Compound, Space group, Method, Result
Li2TaNbO4, Pm, r²SCAN+rVV10, magnetic moment 0.00 μB per formula unit
Be₇Cr₁₄Ni₈O₄₀Sn₂, No. 6, DFT (r2SCAN), net moment per formula unit 14.00 μB
Ta2Mo3Ni7P11S2, P3m1, DFT (r2SCAN), total magnetic moment 0.00 μB per formula unit
CaEu₂PbSe₄, No. 47, DFT (r2SCAN), total magnetic moment 0.00 μB/formula unit